DFT results

crystal, space group, theory, result, experimental value
KNaWO2F4, P4/nmm, r²SCAN shifted to the HSE06 gap, refractive index extrapolated to infinite wavelength 1.61; optical permittivity ε_opt 2.58; real refractive index (589 nm) 1.63; static electronic birefringence 0.336; double refraction for 589 nm light 0.374; Abbe number 32, -
GdYScSbO7, Imma, r²SCAN shifted to the HSE06 gap, refractive index extrapolated to infinite wavelength 1.96; optical permittivity ε_opt 3.85; real refractive index (589 nm) 2.00; static electronic birefringence 0.013; double refraction for 589 nm light 0.015; Abbe number 43, -
Cs3SnPS7, P-1, r²SCAN+rVV10 shifted to the HSE06 gap, refractive index extrapolated to infinite wavelength 2.07; optical permittivity ε_opt 4.27; real refractive index (589 nm) 2.15; static electronic birefringence 0.170; double refraction for 589 nm light 0.208; Abbe number 16, -
ordered Zr0.5Ti0.5O2, P2/c, r²SCAN shifted to the HSE06 gap, refractive index extrapolated to infinite wavelength 2.25; optical permittivity ε_opt 5.06; real refractive index (589 nm) 2.31; static electronic birefringence 0.121; double refraction for 589 nm light 0.134; Abbe number 31, "Zr0.5Ti0.5O2 (Pbcn): refractive index 2.2 (film, at 500 nm)"
VSeI, I-4m2, r²SCAN+rVV10 shifted to the HSE06 gap, refractive index extrapolated to infinite wavelength 2.88; optical permittivity ε_opt 8.28; real refractive index (589 nm) 3.05; static electronic birefringence 0.029; double refraction for 589 nm light 0.310; direct absorption edge (α = 1 μm⁻¹) 1.48 eV, -
CuCoBrCl3, P1, r²SCAN+U+rVV10 shifted to the HSE06 gap, refractive index extrapolated to infinite wavelength 1.92; optical permittivity ε_opt 3.68; real refractive index (589 nm) 2.14; static electronic birefringence 0.177; double refraction for 589 nm light 0.248; direct absorption edge (α = 1 μm⁻¹) 2.23 eV, -
Rb2GaVF6, R-3m, r²SCAN+U shifted to the HSE06 gap, refractive index extrapolated to infinite wavelength 1.59; optical permittivity ε_opt 2.53; real refractive index (589 nm) 1.61; Abbe number 38; direct absorption edge (α = 1 μm⁻¹) 5.47 eV; calculated optical absorption onset relative to Eg 1.83 eV, -
Sc2Te3, R-3, r²SCAN shifted to the HSE06 gap + SOC, refractive index extrapolated to infinite wavelength 3.38; optical permittivity ε_opt 11.4; real refractive index (589 nm) 3.87; static electronic birefringence 0.041; double refraction for 589 nm light 0.681; direct absorption edge (α = 1 μm⁻¹) 0.81 eV, -